{"formula": "YSc3Ni2", "sg": "Pmc21", "xc": "r²SCAN", "CIELAB lightness L*": 76, "CIELAB red-green coordinate a*": 3, "b* value": 1, "C* (CIELAB color)": 3}
{"formula": "Mg2IrIn", "sg": "I-4m2", "xc": "r²SCAN", "CIELAB lightness L*": 75, "CIELAB red-green coordinate a*": -2, "b* value": -3, "C* (CIELAB color)": 4}
{"formula": "Ca2AgAu2Zn", "sg": "Ibam", "xc": "r²SCAN", "CIELAB lightness L*": 85, "CIELAB red-green coordinate a*": -1, "b* value": 2, "C* (CIELAB color)": 2}
{"formula": "BaMo3Te3", "sg": "P63/m", "xc": "r2SCAN+rVV10", "CIELAB lightness L*": 70, "CIELAB red-green coordinate a*": -1, "b* value": -2, "C* (CIELAB color)": 3}